Calculations on Cu2As2O7 [#15] (T/K = 300) with r²SCAN yield an isochoric volumetric heat capacity of 2.43 MJ/(m³ K).
Calculations on PdBr2 [#15] with r2SCAN+rVV10 yield a bulk modulus B_0 of 16 GPa.
Calculations on La3Pd5Ge [#74] with r²SCAN yield an optical reflectivity R at 450 nm of 45 %, an optical reflectivity R at 550 nm of 48 %, an optical reflectivity R at 633 nm of 50 % and an optical reflectivity R at 650 nm of 50 %.
Calculations on Ba2SnS4 [#33] with r2SCAN+rVV10 yield an electron effective mass along the a axis of 3.3 m_0, a m_e* along b of 5.2 m_0 and an electron effective mass m_e* along the c direction of 8.8 m_0.